Simulation summary

formula  space group  case  experiment  method  remark  result
V2O3F3  P1  -  -  r2SCAN+U  -  electron density of states mass 14 m_e; effective density of conduction states at 300 K 1.3e+21 per cm³; distance to the next conduction band of its spin 0.10 eV; hole density of states mass 17 m_e; effective density of valence states at 300 K 1.8e+21 per cm³; distance to the next valence band of its spin 0.02 eV
Mn3GeO4  Pmn21  -  -  r2SCAN+U  -  elastic constant (C11) 128 GPa; elastic constant (C12) 63.7 GPa; elastic constant (C13) 64.5 GPa; elastic constant (C22) 124 GPa; elastic constant (C23) 65.2 GPa; elastic constant (C33) 128 GPa
HfNi4Au intermetallic  F-43m  -  -  GGA-PBEsol  without LO-TO splitting  top optical phonon 384 cm⁻¹
SrLaS2F  P4/nmm  -  -  r²SCAN  -  bulk modulus 59 GPa
Sr2Al2SiO7  P21  for T = 600 K  -  r²SCAN  -  lattice thermal conductivity 2.3 W/(m K); isotopically pure lattice thermal conductivity 2.3 W/(m K); lattice thermal conductivity in 100 nm grains 1.9 W/(m K); lattice thermal diffusivity 0.85 mm²/s; isochoric heat capacity 2.74 MJ/(m³ K); heat capacity weighted anharmonic linewidth percent of frequency 3.6
LiSrCoF6  P21/c  -  -  r2SCAN+U  without LO-TO splitting  top optical phonon 595 cm⁻¹
magnesium ruthenium oxide (MgRu2O6)  P42/mnm  -  -  r²SCAN  -  net moment 0.00 μB per atom
mercury beryllium sulfide (Hg4BeS5)  I-4  -  -  r²SCAN  -  density 7.00 g/cm³; energy above competing phases 47 meV/atom; cohesive energy 2.43 eV/atom
strontium bismuth oxide (Sr2Bi2O5)  P21/m  V_O center, Wyckoff position 4f (0.17, 0.51, 0.41)  -  r2SCAN with HSE06 band edges  further charges may be stable  transition level above valence band (+2/+1) 1.48 eV; transition level below conduction band (+2/+1) 1.73 eV; transition level above valence band (+1/0) 1.90 eV; transition level below conduction band (+1/0) 1.32 eV
Al2SiTe  I-42d  conduction-band electrons  -  HSE06 with spin–orbit coupling  -  Seebeck coefficient at 600 K (doping 1e+18 per cm³) -579 μV/K; Seebeck coefficient at 600 K (doping 1e+19 per cm³) -382 μV/K; Seebeck coefficient at 600 K (doping 1e+20 per cm³) -195 μV/K; Seebeck coefficient at 600 K (doping 1e+21 per cm³) -66 μV/K
melt-quenched amorphous germanium-tellurium-selenium (45 at.% Ge, 50 at.% Te and 5 at.% Se)  -  -  -  r2SCAN+rVV10  a learned potential made the glass; this method failed its lab check; its conductivities tend to be low  Allen-Feldman thermal conductivity at 300 K 0.174 W/(m K); thermal diffusivity at 300 K 0.131 mm²/s
tungsten oxide (W3O8)  P21  -  -  r2SCAN+U  -  bulk modulus 109 GPa
Co2O3 (cobalt(III) oxide)  R-3c  -  Co2O3 (phase not stated): band gap 1.8 eV (approximate value)  r2SCAN+U  -  computed band gap 2.34 eV
AgC6F5 (pentafluorophenylsilver)  Cmcm  -  -  r2SCAN+rVV10  -  energy above hull 391 meV/atom; cohesive energy 5.16 eV/atom; density 3.03 g/cm³
tantalum bromide (Ta3Br7)  Cmce  -  -  r2SCAN+rVV10  -  elastic constant (C44) 17.1 GPa; elastic constant (C55) 25.1 GPa; elastic constant (C66) 13.9 GPa
langbeinite-type Rb2Cd2(SO4)3  -  -  -  r²SCAN  -  highest phonon frequency 1213 cm-1; highest longitudinal phonon frequency at gamma 1213 cm-1; mean phonon frequency 435 cm-1; Debye temperature of the mean phonon frequency 834 K; widest phonon gap 369 cm-1; zero point energy 80.9 meV/atom